Calculated properties

Formula, Space group, Theory, Result
Mo₂S₃Se, Pmm2, PET-OMat-S+D3(BJ) (machine-learned potential), unit cell volume (12 atoms) 216.3 Å³
2H-WS2, P63/mmc, vdW-DF-C09, unit cell volume (Z = 2) 104.6 Å³
CdMgO₄Zn₂, P3m1, GGA-PBEsol, volume of the conventional unit cell 102.7 Å³; number of formula units Z 1; volume per atom 12.84 Å³
O₄TiV, Cmmm, CHGNet 0.3.0 (machine-learned potential), cell volume V (Z = 2) 126.1 Å³; volume per atom 10.51 Å³
Cs4CrP2Cl, I4/m, r²SCAN+rVV10, unit-cell volume 1073 Å³; number of atoms in the cell 32
Br₅ClHfZr, Cm, r²SCAN+D3(BJ), volume of the conventional unit cell (16 atoms) 484.0 Å³
AlCa₂Pd₂, C2/c, r²SCAN, unit cell volume (20 atoms) 433.2 Å³
O₇Sr₂V₂, C2/m, r²SCAN, volume of the conventional unit cell 363.8 Å³; number of atoms in the cell 22
Ag₄AuSc₅, P4/mmm, MS1, cell volume (10 atoms) 198.8 Å³
Al₃Bi₂GaP₂, R3m, GGA-PBEsol, cell volume (hexagonal axes) 617.1 Å³; number of formula units Z 3
MgNi4Ga3, R-3m, r²SCAN, cell volume V (hexagonal axes) 294.2 Å³; number of formula units Z 3
Cr₃Pd, Pm-3n, r²SCAN, volume of the conventional unit cell (8 atoms) 98.05 Å³; volume per atom 12.26 Å³
O₆Pb₂TiZr, R3m, GGA-PBE, unit cell volume (hexagonal axes) 413.1 Å³; number of atoms in the cell 30; volume per atom 13.77 Å³
Pd₇Sc, Cmmm, r²SCAN, cell volume (Z = 6) 734.4 Å³
CuGaOS, P2₁/c, r²SCAN+rVV10, unit cell volume 263.0 Å³; number of formula units Z 4; volume per atom 16.44 Å³
hambergite (BBe₂HO₄), -, revPBE+D3, volume of the unit cell 522.2 Å³; number of atoms in the cell 64
InO₂Y, Cm, r²SCAN, unit cell volume 144.1 Å³; number of atoms in the cell 8; volume per atom 18.01 Å³
InGa3O6, Cm, GGA-PBEsol, cell volume V 233.0 Å³; number of atoms in the cell 20; volume per atom 11.65 Å³
As₃In₂N₈Sc₃, Pm, GGA-PBEsol, cell volume (16 atoms) 236.1 Å³
SnPtTe4, P2/m, PBE+D3(BJ), volume of the unit cell (Z = 1) 160.7 Å³
Fe₁₃O₃₀Ti₇, P1, r²SCAN+U, volume of the unit cell 524.0 Å³; number of formula units Z 1
Ti6RhTe2, P-62m, GGA-PBEsol, unit cell volume 156.3 Å³; number of formula units Z 1
AgIn₃P₂Se₂, P-4m2, GGA-PBEsol, unit cell volume 210.8 Å³; number of atoms in the cell 8
beta-Sn, -, r²SCAN, unit cell volume (4 atoms) 110.4 Å³